DFT results

[HSE06] HfTeH2 (R3m, #160): unit cell volume (hexagonal axes, Z = 3) = 164.7 Å³, volume per atom = 13.73 Å³
[MACE-MPA-0 (machine-learned potential)] NiCu2 (Fm-3m, #225): unit-cell volume = 168.9 Å³, number of atoms in the cell = 12
[PBE] AlTiTaO6 (P4_2nm, #102): volume of the unit cell (Z = 2) = 190.8 Å³
[HSE06] Ba2Au3Ga (Pmm2, #25): unit cell volume (Z = 1) = 171.5 Å³
[r2SCAN] Ti3C2N (P-3m1): volume of the unit cell = 59.46 Å³, number of atoms in the cell = 6
[r2SCAN] Ti2WAu (Fm-3m, #225): unit-cell volume (Z = 4) = 257.1 Å³
[WC] LiSr2RuO6 (I4/m, #87) (remark: doubtful): volume of the unit cell = 236.1 Å³, number of atoms in the cell = 20
[r2SCAN+rVV10] Fe2O2Br (Immm, #71): unit cell volume = 149.5 Å³, number of formula units Z = 2
[r2SCAN] Sc3PdO (I4/mcm, #140): cell volume V (20 atoms) = 327.4 Å³
[PBE] GdSc2 (P6/mmm, #191): volume of the conventional unit cell = 81.09 Å³, number of formula units Z = 1
[PBEsol] Mg5HgSe2Te4 (P3m1, #156): unit cell volume (Z = 1) = 372.7 Å³
[PET-OMAD-S (machine-learned potential)] CdIn2SiAs3P (Cm, #8): conventional cell volume = 403.2 Å³, number of atoms in the cell = 16, volume per atom = 25.20 Å³
[PBEsol] GaBNP (P3m1, #156): unit cell volume = 46.85 Å³, number of atoms in the cell = 4
[HISS] In2ZnSiN4 (Pm): unit cell volume (Z = 1) = 103.2 Å³, volume per atom = 12.91 Å³
[r2SCAN+U+rVV10] Cu5PtCl12 (C2/m, #12): cell volume = 753.5 Å³, number of atoms in the cell = 36, volume per atom = 20.93 Å³
[PBE0] NaAsH2 (Cm, #8): volume of the unit cell = 135.3 Å³, number of atoms in the cell = 8